Simulation summary

crystal; space group; theory; rms displacement along one axis at 298 K (Na) [Å]; rms displacement along one axis at 298 K (Np) [Å]; rms displacement along one axis at 298 K (O) [Å]; rms displacement along one axis at 298 K (H) [Å]
Na3NpO4(OH)2·2H2O; P21/c; DFT-r2SCAN; 0.144; 0.093; 0.139; 0.172